Simulation summary

orthorhombic AlPSe4 [I222], for T = 300 K; r²SCAN+rVV10; wavenumber below which modes carry 50% of the heat in a polycrystal with 100 nm grains 81 cm-1; wavenumber below which modes carry 90% of the heat in a polycrystal with 100 nm grains 188 cm-1
Tl2Ta3NbO11 [C2/c], gap: G0W0, wavelength: 532, pitch: 239, height: 266; Meep, on r²SCAN with the gap of G0W0@r²SCAN; flat-lens zone efficiency η under 532 nm illumination 59 %
monoclinic Br7Na3Nb [Cm]; hybrid DFT (HSE06); largest absolute integrated magnetization in any Nb atomic sphere 0.70 μ_B
monoclinic Ba(BrO3)2·H2O [C2/c]; DFT (r2SCAN); mean on-site interatomic force constant (IFC) for Ba 85 N/m; mean on-site interatomic force constant (IFC) for H 277 N/m; mean on-site interatomic force constant (IFC) for Br 646 N/m; mean on-site interatomic force constant (IFC) for O 269 N/m
Zr5Rh4Cu [P4/mmm], (110) surface, 4.6 Å film; DFT (PBEsol); E_vac − EF 3.83 eV
rhombohedral CGe9 [R3m], +1.6% strain along the [0001] axis, no transverse cell relaxation; DFT (PBEsol); minimum optical phonon frequency ω_min at the Γ point (imaginary modes negative) 47.11 cm-1
NbRh6Zn5 [Cmmm]; DFT (r2SCAN); Fermi-level DOS projected onto Nb 4d orbitals (per eV per Nb atom) 0.41; Fermi-level DOS projected onto Rh 4d orbitals (per eV per Rh atom) 0.46; Fermi-level DOS projected onto Zn 3d orbitals (per eV per Zn atom) 0.016
orthorhombic Al2Mo3V6Zn [Immm]; DFT (r2SCAN); volume per atom 14.1 Å³ per atom
NaBaCrH6 [F-43m]; DFT (r2SCAN); magnetization M 0.00 μB/atom
monoclinic CdO6V2 [C2/m]; DFT (r2SCAN); lattice vibrational free energy at 50 K 72 meV atom⁻¹; lattice vibrational free energy at 100 K 71 meV atom⁻¹; lattice vibrational free energy at 200 K 60 meV atom⁻¹; lattice vibrational free energy at 298 K 43 meV atom⁻¹; lattice vibrational free energy at 600 K -46 meV atom⁻¹; lattice vibrational free energy at 1000 K -217 meV atom⁻¹
B19 IrW, (100) biaxial strain, ε∥ = +1.5%, ε⊥ = 0; DFT (r2SCAN); minimum optical phonon frequency ω_min at the Γ point (imaginary modes negative) 84.99 cm-1
orthorhombic GaNaO2 [Pna2_1], missing Ga atom, in the growth environment that most promotes this defect; r²SCAN with HSE06 band edges (remark: further charges may be stable); formation energy at the VBM for charge state -3 15.19 eV
tetragonal FeHf5Zn4 [P4/mmm]; DFT (r2SCAN); absolute local spin moment on Fe including SOC 1.63 μ_B; net μ_spin (SOC) 0.57 μB per formula unit
orthorhombic AuGe3Te4 [Imm2]; r²SCAN+rVV10; average Bader volume per Au atom 23.7 Å3; average Bader volume per Ge atom 19.5 Å3; average Bader volume per Te atom 29.8 Å3
monoclinic AgBi3Li2Se6 [C2/m]; DFT (r2SCAN); electron DOS effective mass 0.26 mₑ; Nc at 300 K 3.3e+18 per cm³; CB1–CB2 separation 0.59 eV; valence-band hole effective mass 0.43 mₑ; hole density-of-states effective mass 1.6 mₑ; valence band effective density of states Nv at 300 K 5.3e+19 per cm³
monoclinic CaGeO5Pb [C2/c]; DFT (r2SCAN); Pb 6s electron count per atom (filled states) 0.9; centroid of the occupied Pb 6s PDOS (E_VBM = 0) -6.87 eV; Pb 6p electron count per atom (filled states) 0.9; centroid of the occupied Pb 6p PDOS (E_VBM = 0) -3.32 eV; Ge 4s electron count per atom (filled states) 0.6; centroid of the occupied Ge 4s PDOS (E_VBM = 0) -6.49 eV